First-principles data

Crystal; Symmetry; Theory; Result
AgB3O5; Pna2_1; hybrid DFT (HSE06); "unit cell volume 372.2 Å³; number of atoms in the cell 36"
Nb3Co4B7; Cmcm; DFT (r2SCAN); "cell volume V 514.6 Å³; number of atoms in the cell 56"
CdZn4Se2Te3; R3m; Stillinger-Weber (force field); unit cell volume (hexagonal axes, 30 atoms) 808.1 Å³
ScZr5Zn4; P4/mmm; DFT (r2SCAN); "volume of the unit cell 195.2 Å³; number of formula units Z 1"
Y4P3Bi; Cmmm; DFT-PBEsol; "conventional cell volume (Z = 2) 382.3 Å³; volume per atom 23.89 Å³"
rock-salt CaS; Fm-3m; DFT-PBEsol; "unit cell volume 179.3 Å³; number of atoms in the cell 8"
Sc2TlSe; R3m; DFT-PBEsol; cell volume V (hexagonal axes, Z = 3) 264.4 Å³
BaFCl; F-43m; DFT (LDA); cell volume V (Z = 4) 306.1 Å³
L12 NiAu3; -; MACE-MPA-0 (machine-learned potential); cell volume V (4 atoms) 65.39 Å³
RbGeCl3; R-3; PET-OMat-S (machine-learned potential); "unit-cell volume (hexagonal axes) 1170 Å³; number of formula units Z 6; volume per atom 39.01 Å³"
Li2TlAsCl6; R-3; DFT-PBEsol; "cell volume V (hexagonal axes) 775.6 Å³; number of formula units Z 3"
Sr2HfSnO6; P4/m; DFT-PBEsol; volume of the conventional unit cell (10 atoms) 133.9 Å³
La11Ga20SbO48; F222; hybrid DFT (HSE06); volume of the unit cell (320 atoms) 4032 Å³
ScNbCo4; F-43m; DFT-PBEsol; unit cell volume (24 atoms) 298.2 Å³
Ba8(BrO3)(O2)2Br11; Cm; r²SCAN+rVV10; "volume of the conventional unit cell 1542 Å³; number of formula units Z 2"
SiO2; Ama2; DFT-PBEsol; "unit cell volume 372.5 Å³; number of formula units Z 8; volume per atom 15.52 Å³"
Mn8B; Fm-3m; DFT (r2SCAN); "cell volume 465.5 Å³; number of formula units Z 4; volume per atom 12.93 Å³"
Y5B; R-3m; MACE-MPA-0 (machine-learned potential); unit cell volume (hexagonal axes, Z = 3) 516.2 Å³
CuHf3V8O24; P-1; hybrid DFT (HSE06); "cell volume V 471.6 Å³; number of atoms in the cell 36"
SrMg2Hg2; I4/mmm; DFT (r2SCAN); unit-cell volume (Z = 2) 263.2 Å³
YFe5Al7; Imm2; DFT (r2SCAN); "cell volume V 377.3 Å³; number of atoms in the cell 26"
AlGa3P4S12Se4; P1; DFT-PBEsol; "volume of the conventional unit cell (24 atoms) 548.1 Å³; volume per atom 22.84 Å³"
TaNb2MoCo2; Fmm2; DFT (r2SCAN); "cell volume V 359.0 Å³; number of atoms in the cell 24; volume per atom 14.96 Å³"
Ru3AuAl4; Pmmm; r²SCAN+SOC; "volume of the conventional unit cell (Z = 1) 109.7 Å³; volume per atom 13.71 Å³"